{"compound": "ordered Ga₀.₄Sc₀.₆N", "space_group": "I4/mmm", "method": "DFT (PBEsol)", "cell volume V (20 atoms) [Å³]": 212.3}